Computed values

Formula & Symmetry & Functional & Result \\
\hline
SnMgKRbTe$_{4}$ & P422, tetragonal & DFT (r2SCAN) & unit cell volume 576.5 Å³; number of atoms in the cell 16 \\
YHfRu2 & P4/mmm & DFT (r2SCAN) & conventional cell volume 72.44 Å³; number of atoms in the cell 4 \\
Zn$_{8}$Au$_{3}$AgZr$_{4}$ & Imm2, orthorhombic & DFT (PBEsol) & conventional cell volume 529.2 Å³; number of atoms in the cell 32; volume per atom 16.54 Å³ \\
Zn$_{4}$Se$_{3}$S & P-43m, cubic & Stillinger-Weber (force field) & cell volume 176.7 Å³; number of formula units Z 1; volume per atom 22.09 Å³ \\
HgSnS & P21/m & r2SCAN+rVV10 & cell volume 164.9 Å³; number of atoms in the cell 6 \\
HfNpS$_{4}$ & C2/m, monoclinic & r2SCAN+rVV10 & unit cell volume (Z = 2) 298.3 Å³; volume per atom 24.86 Å³ \\
galena (PbS) & Fm-3m & DFT-LDA & unit cell volume (Z = 4) 196.0 Å³ \\
Ga$_{2}$Ca & P6/mmm, hexagonal & DFT (PBEsol) & conventional cell volume (3 atoms) 64.14 Å³ \\
OsNiLa$_{2}$Si$_{6}$ & P4mm, tetragonal & r2SCAN+rVV10 & unit cell volume (10 atoms) 175.1 Å³ \\
antiperovskite Sr3PbO & Pm-3m & revTPSS & cell volume V 138.5 Å³; number of atoms in the cell 5 \\
GaMg$_{2}$ & R32, rhombohedral & DFT (PBEsol) & volume of the unit cell (hexagonal axes, 18 atoms) 360.3 Å³ \\
ScTaCd$_{2}$As$_{2}$ & F222 & DFT (PBEsol) & cell volume V (24 atoms) 441.9 Å³ \\
AuCu$_{2}$ & Immm, orthorhombic & EAM (force field) & conventional cell volume (6 atoms) 82.11 Å³; volume per atom 13.68 Å³ \\
Be5Se2Te3 & I-4m2 & PET-OMAD-S (machine-learned potential) & unit cell volume 399.2 Å³; number of formula units Z 2 \\
AsO$_{2}$ & P2$_{1}$/m, monoclinic & r2SCAN+rVV10 & volume of the unit cell (Z = 4) 165.5 Å³ \\
NbIr2 & Fd-3m & DFT (r2SCAN) & volume of the conventional unit cell (Z = 8) 382.5 Å³ \\
PdAg2Cu3Sn6 & P3m1 & PET-OMat-S (machine-learned potential) & cell volume 254.2 Å³; number of atoms in the cell 12; volume per atom 21.18 Å³ \\
TaW2 & Fmmm & DFT (PBEsol) & cell volume V (Z = 4) 194.9 Å³ \\
AgW$_{5}$ & Cmmm, orthorhombic & DFT (r2SCAN) & unit cell volume (Z = 2) 194.1 Å³ \\
GaLiI$_{3}$ & P2$_{1}$/m, monoclinic & DFT (PBE) & unit cell volume (20 atoms) 731.6 Å³ \\
Rb$_{2}$NaCmF$_{6}$ & I4/m, tetragonal & DFT (r2SCAN) & unit cell volume (20 atoms) 362.0 Å³ \\
Ni$_{3}$Pt$_{2}$CoMn$_{2}$ & Amm2, orthorhombic & DFT (r2SCAN) & unit cell volume 204.4 Å³; number of formula units Z 2 \\
Ruddlesden-Popper Fe$_{2}$Sr$_{3}$O$_{6}$ & I4/mmm, tetragonal & r2SCAN+U & unit cell volume 304.3 Å³; number of formula units Z 2 \\
In7GaP2As6 & Pmm2 & DFT (r2SCAN) & unit cell volume 432.6 Å³; number of formula units Z 1; volume per atom 27.04 Å³ \\
H$_{6}$O$_{2}$LiAl$_{3}$F$_{12}$ & R-3m, rhombohedral & r2SCAN+rVV10 & cell volume V (hexagonal axes) 702.7 Å³; number of formula units Z 3 \\
Fe$_{4}$LaSr$_{3}$O$_{12}$ & Im-3m, cubic & r2SCAN+U & unit cell volume (40 atoms) 463.6 Å³ \\
Sr$_{3}$Ba$_{5}$ & Cmmm, orthorhombic & DFT (r2SCAN) & cell volume 979.4 Å³; number of formula units Z 2 \\
CaCs$_{2}$ClI$_{3}$ & Immm, orthorhombic & DFT (r2SCAN) & volume of the conventional unit cell 651.8 Å³; number of atoms in the cell 14 \\
NbTaAs$_{4}$ & Cm, monoclinic & WC & unit cell volume 213.6 Å³; number of formula units Z 2 \\
LiS & Fm-3m, cubic & DFT (r2SCAN) & unit cell volume (8 atoms) 124.8 Å³; volume per atom 15.60 Å³ \\
CsTa₃O₆(SeO₃)₂ & P3̄m1 & SCAN & volume of the unit cell (18 atoms) 283.3 Å³ \\
GeSi$_{6}$ & R3m, rhombohedral & SevenNet-0 (machine-learned potential) & volume of the unit cell (hexagonal axes) 873.9 Å³; number of atoms in the cell 42; volume per atom 20.81 Å³ \\